{"compound": "Cu4TeSe2S", "space_group": "I-4", "method": "DFT (r2SCAN)", "electrons per atom (filled shells, Cu 3d)": 9.6, "band centre from the Fermi level (filled shells, Cu 3d) [eV]": -2.69, "electrons per atom (filled shells, Te 5s)": 1.8, "band centre from the Fermi level (filled shells, Te 5s) [eV]": -11.45, "electrons per atom (filled shells, Te 5p)": 4.4, "band centre from the Fermi level (filled shells, Te 5p) [eV]": -2.91}